{"formula": "HfMoN2", "sg": "P-6m2, no. 187", "xc": "r2SCAN+SOC", "cell volume V [Å³]": 50.31, "number of formula units Z": 1, "volume per atom [Å³]": 12.58}
{"formula": "ThGaSi", "sg": "I4_1md, no. 109", "xc": "r²SCAN", "unit cell volume (Z = 4) [Å³]": 256.9, "volume per atom [Å³]": 21.41}
{"formula": "AgIn", "sg": "Pm-3m, no. 221", "xc": "TPSS", "volume of the unit cell (2 atoms) [Å³]": 41.09, "volume per atom [Å³]": 20.55}
{"formula": "Nd2ZnTiO6", "sg": "P4/mmm, no. 123", "xc": "MACE-MPA-0 (machine-learned potential)", "conventional cell volume (10 atoms) [Å³]": 122.2}